Task: estimate the HSE result for ScAsO3 [R3m].
Answer: lattice contribution to the a-axis thermal conductivity at 300 K (HSE06 + BTE) 13.92 W/(m·K), lattice thermal conductivity along the b axis at 300 K from the Boltzmann transport equation with HSE06 13.92 W/(m·K), HSE06 κ_ph(300 K) along the crystallographic c axis from the Peierls–Boltzmann equation 9.69 W/(m·K), Λ_50 at 300 K (phonon BTE, HSE06) 88.4 nm, average isotopically pure lattice thermal conductivity at 300 K (BTE, HSE06) 12.51 W/(m·K) and relative weight of the four-phonon channel in the scattering of phonons that carry heat, from HSE06-based Boltzmann transport at 300 K 7.8 %

Task: estimate the HSE result for Li2MgCdP2 [P-4m2].
Answer: lattice contribution to the a-axis thermal conductivity at 300 K (HSE06 + BTE) 3.94 W/(m·K), lattice thermal conductivity along the b axis at 300 K from the Boltzmann transport equation with HSE06 3.94 W/(m·K), HSE06 κ_ph(300 K) along the crystallographic c axis from the Peierls–Boltzmann equation 3.14 W/(m·K), Λ_50 at 300 K (phonon BTE, HSE06) 43.2 nm, average isotopically pure lattice thermal conductivity at 300 K (BTE, HSE06) 3.74 W/(m·K) and relative weight of the four-phonon channel in the scattering of phonons that carry heat, from HSE06-based Boltzmann transport at 300 K 5.0 %